Simulation summary

[r2SCAN] Co2NiGe in Fm-3m (remark: another spin order may be lower): net moment = 3.40 μB/formula unit